First-principles data

At the r²SCAN level, AcH12Ho3O12 (Cm) shows a cell volume (Z = 2) of 511.8 Å³.
At the r²SCAN level, Cu2In2IrPdTi2 (P-4m2) shows a cell volume of 124.9 Å³ and a number of atoms in the cell of 8.
At the MACE-MPA-0 (machine-learned potential) level, As2BaTl2 (R-3m) shows a cell volume (hexagonal axes, Z = 3) of 491.9 Å³ and a volume per atom of 32.79 Å³.
At the r²SCAN level, MgCd2O3 (C2/m) shows a cell volume of 284.2 Å³ and a number of atoms in the cell of 24.
According to r2SCAN+U, Ni2O5S (C2/m) has a cell volume (Z = 4) of 387.8 Å³.
At the GGA-PBEsol level, chalcopyrite GeSb2Zn (I-42d) shows a cell volume of 449.1 Å³ and a number of formula units Z of 4.
At the HSE level, Bi2O8SbTa (P-1) shows a cell volume of 164.2 Å³ and a number of atoms in the cell of 12.
According to LAK, GePb2Si5 (Cmm2) has a cell volume of 412.4 Å³ and a number of formula units Z of 2.